crystal, space group, method, result
CsPbO6I, P312, r2SCAN, volume of the unit cell (Z = 1) 174.8 Å³
hexagonal HfCuSi, P63/mmc, PBEsol, volume of the unit cell 90.09 Å³; number of atoms in the cell 6